First-principles data

DFT-r2SCAN predicts that Nb3Be2Si2 (Immm) has a cell volume (Z = 2) of 190.1 Å³. DFT-r2SCAN predicts that Y₃AgN (Pm3̄m) has a cell volume of 109.8 Å³ and a number of formula units Z of 1. DFT-r2SCAN predicts that LiMo₅As₄ (I4̄) has a cell volume (Z = 2) of 319.2 Å³ and a volume per atom of 15.96 Å³. DFT-r2SCAN gives SrMg₃Ni (Pm3̄m) a cell volume (5 atoms) of 123.6 Å³. DFT-r2SCAN predicts that Na3BO3 (P21/c) has a cell volume (28 atoms) of 333.8 Å³. DFT-r2SCAN gives Au2In (I4/mmm) a cell volume (6 atoms) of 116.4 Å³ and a volume per atom of 19.41 Å³. DFT-r2SCAN gives Dy₆ReO₁₂ (P2₁/c) a cell volume (Z = 2) of 506.2 Å³. DFT-HSE06 predicts that Sc₂Co₉Ga (P4/mmm) has a cell volume (12 atoms) of 162.3 Å³. optB86b-vdW predicts that NbAu₂ (P6/mmm) has a cell volume (Z = 1) of 51.51 Å³. DFT-PBEsol gives CaCuGa₂Ge (I4mm) a cell volume of 180.2 Å³ and a number of formula units Z of 2. DFT-r2SCAN gives In₂Ga₂AsSb₃ (Pmm2) a cell volume of 242.6 Å³ and a number of formula units Z of 1. DFT-r2SCAN predicts that BaTm₂O₄ (Pnma) has a cell volume (28 atoms) of 417.8 Å³. DFT-PBE predicts that 2H-copper aluminum oxide has a cell volume of 82.19 Å³ and a number of formula units Z of 2. DFT-HSE06 gives NaBaHgBi (F4̄3m) a cell volume (Z = 4) of 542.8 Å³. r²SCAN+SOC gives Rb2LiBi (Cmcm) a cell volume (16 atoms) of 665.7 Å³. MACE-MPA-0 (machine-learned potential) predicts that YGaSnSi (P4/mmm) has a cell volume of 170.4 Å³ and a number of formula units Z of 2.